{"compound": "SbAsSe₃", "space_group": "Pnma", "method": "r²SCAN+rVV10 with HSE06 band edges", "p-type pinning energy E_pin(p) − E_VBM [eV]": 0.01, "n-type doping limit below the CBM [eV]": 0.16}